According to Boltzmann equation in the hybrid HSE06, Cu1 O2 Pd1 (Pmna, No. 53) (temperature: 300) has an average phonon linewidth as a percentage of frequency at room temperature from a BTE calculation at the HSE06 level of 0.50 % and a wave-like tunneling fraction of κL at room temperature from the Boltzmann transport equation with HSE06 of 0.16 %.
At the Boltzmann equation in the hybrid HSE06 level, As2 Ba1 Ni2 O8 (R-3, No. 148) (temperature: 300) shows an average phonon linewidth as a percentage of frequency at room temperature from a BTE calculation at the HSE06 level of 3.09 % and a wave-like tunneling fraction of κL at room temperature from the Boltzmann transport equation with HSE06 of 13.50 %.